Simulation summary

crystal & space group & system & method & remark & result \\
\hline
(11-1) Ag2ZnMnO4 surface & P2/m & O-terminated, with O and Ag2ZnMn beneath, from the bulk band edges & r²SCAN+U & - & surface electron affinity 4.6 eV \\
Ba2La3Si3O12F & P63/m & (11-21) surface, ending in F (out of LaOF) over half a plane of Ba2La4, O, O, 2 O, O, LaO (out of LaOF) and SiO2 & r2SCAN meta-GGA & - & filled surface states above valence top 0.49 eV; empty surface states below conduction bottom 1.06 eV; tensile surface stress averaged over directions 0.1 N/m \\
Y2Ir3Si5 & Ibam & - & r2SCAN meta-GGA & - & states at Fermi level with spin-orbit coupling 0.32 per eV per atom; cohesive energy with spin-orbit coupling 6.10 eV/atom \\
SrCuScTe2S & Cmcm & - & r²SCAN with spin–orbit coupling & The undoped crystal's own electrons and holes change the coefficient by 10 μV/K or more up to 10¹⁸ per cm³ at 600 K and up to 10¹⁹ at 900 K, and the second set's often at heavier doping and lower temperature too. Those values hang on the gap, and on giving electrons and holes the same relaxation time. r2SCAN usually makes a gap too narrow. HSE06 gives these bands a gap of 0.90 eV & undoped conductivity over relaxation time (300 K) 0.00014 ×10¹⁸ per Ω m s; undoped conductivity over relaxation time (600 K) 0.036 ×10¹⁸ per Ω m s; undoped conductivity over relaxation time (900 K) 0.30 ×10¹⁸ per Ω m s \\
(010) Ba8NiPdAu2 surface & P2/m & terminated by a half layer of Ba2Pd, with Ba2Au beneath & r2SCAN meta-GGA & - & work function 2.2 eV \\
Pca21 hafnium oxide (100)/P63mc cadmium sulfide (11-20) & - & - & r²SCAN+rVV10 with HSE06 band edges & - & valence offset (film less substrate) -1.76 eV; conduction offset (film less substrate) 2.09 eV \\
MgIn8Sn2 & P4/mmm & 119Sn Mössbauer spectroscopy & r2SCAN meta-GGA & - & isomer shift against CaSnO3 or SnO2 (Sn) 2.86 mm/s; quadrupole splitting (Sn) 0.30 mm/s; field gradient Vzz (Sn) -3.60 ×10²¹ V/m²; field gradient's asymmetry (Sn) 0.00 \\
Cs3Cr2Cl7 & I4/mmm & - & r²SCAN+U+rVV10 & - & net moment 0.7 μB per atom \\
LaSbO2Se & Cmcm & - & r2SCAN meta-GGA & - & elastic constant (C11) 188 GPa; elastic constant (C12) 51.8 GPa; elastic constant (C13) 51.9 GPa; elastic constant (C22) 105 GPa; elastic constant (C23) 45.5 GPa; elastic constant (C33) 224 GPa \\
HgIn4Te3 & P2/c & - & r²SCAN+rVV10 & - & mean Bader charge (Hg) -0.39 e; mean Bader charge (In) 0.62 e; mean Bader charge (Te) -0.70 e \\
Co5B2 & C2/c & - & HSE12s & doubtful: the cell isn't fully relaxed & net moment 1.3 μB per atom \\
Ta2NbV3 & R-3m & - & PET-OMAD-S (machine-learned potential) & - & energy of formation 0.0 eV per atom \\
HfTi3In4 & Pmma & - & r2SCAN meta-GGA & - & sizes of spin moments (with spin-orbit coupling, Ti) 0.92 μB \\
Ti3InN & Pm-3m & - & r2SCAN meta-GGA & - & bulk modulus 154 GPa \\
Prussian blue analogue CsMnCr(CN)6 & - & - & r²SCAN with spin–orbit coupling & - & spin magnetisation 0.07 T \\
Ta5W11 & Pm & - & r2SCAN meta-GGA & - & volume 16 Å³ per atom \\
Ba2TaO3N & Cmcm & holes & r²SCAN with spin–orbit coupling & - & Seebeck coefficient at 900 K (doping 1e+18 per cm³) 626 μV/K; Seebeck coefficient at 900 K (doping 1e+19 per cm³) 429 μV/K; Seebeck coefficient at 900 K (doping 1e+20 per cm³) 232 μV/K; Seebeck coefficient at 900 K (doping 1e+21 per cm³) 61 μV/K \\
AgAsF6 & Fm-3m & - & HSE06 hybrid DFT & - & calculated least direct gap 4.07 eV; calculated band gap with spin-orbit coupling 3.98 eV \\
CaIrO3 & Pnma & - & r2SCAN meta-GGA & - & least plasma energy over polarisations 1.68 eV; ratio of the second-greatest to the greatest of the three principal plasma energies 0.91; share of sunlight that a flat surface absorbs 68 %; transmittance of daylight through a film 10 nm thick 56 %; plasmonic quality −ε1/ε2 at 633 nm 0.00; reflectance at 633 nm 24 % \\
niobium-germanium/3C-SiC(100) Schottky junction & - & - & r2SCAN meta-GGA & - & interface energy 1.85 J/m² \\
Y2Rh3PtSi4 & P-4m2 & - & r2SCAN meta-GGA & - & mean Bader charge (Y) 1.79 e; mean Bader charge (Rh) -1.44 e; mean Bader charge (Pt) -1.45 e; mean Bader charge (Si) 0.55 e \\
C7H13EuN2O12 & P-1 & - & r²SCAN+rVV10 & - & energy above hull 113 meV/atom; cohesive energy 4.75 eV/atom; density 2.47 g/cm³ \\
Ti3Ga/diamond(100) Schottky junction & - & - & r2SCAN meta-GGA & - & interface energy 2.58 J/m² \\
Sr2PtGa4Sn2 & I4/mmm & - & r2SCAN meta-GGA & - & wavelength (dip in reflectance) 570 nm; reflectance (dip in reflectance) 56 % \\
LaCuAl5 & P4/mmm & - & r2SCAN meta-GGA & - & nearest neighbours (Cu–Al) 2.56 Å; nearest neighbours (Al–Al) 2.69 Å; nearest neighbours (La–Al) 3.08 Å \\
Ca2Rh3P2 & C2/m & - & r2SCAN meta-GGA & - & permittivity at 633 nm (ε1) -0.58; permittivity at 633 nm (ε2) 13 \\
YAlCO & P63mc & - & r2SCAN meta-GGA & - & hole mass (in the ab plane) 0.71 m_e; hole mass (along c) 3.4 m_e \\
BaAu6Al2Sn2 & P-1 & - & r2SCAN meta-GGA & - & electrons per atom (filled shells, Sn 5s) 1.7; band centre from the Fermi level (filled shells, Sn 5s) -7.05 eV; electrons per atom (filled shells, Sn 5p) 2.8; band centre from the Fermi level (filled shells, Sn 5p) -3.09 eV \\
Ti9N & R-3m & double counting: fixed, bands: pbesol, kelvin: 600 & PBEsol+DMFT at 600 K with a fixed double counting, paramagnetic & - & paramagnet's gap by DMFT 0.0 eV; mass enhancement by DMFT 1.26; electronic heat capacity coefficient γ by DMFT, per formula unit 33.3 mJ/(mol K²); paramagnet's largest lasting local moment along one axis by DMFT 0.23 μB; largest instantaneous local moment along one axis by DMFT 1.70 μB \\
C15 ZrNi2 & - & - & r2SCAN meta-GGA & - & calculated band gap 0.0 eV \\
NiAu2 & I4/mmm & - & PBEsol+SOC & - & density of states within about 0.2 eV of the Fermi level 0.850 states/eV per atom \\
ZnH4C4O4 & C2 & - & r2SCAN meta-GGA & - & strongest Raman line 3051 cm-1; strongest Raman line percent of area 26; strongest Raman line efficiency 80 ×10⁻⁹ per cm per sr; total Raman efficiency 310 ×10⁻⁹ per cm per sr; mean electronic permittivity 2.45 \\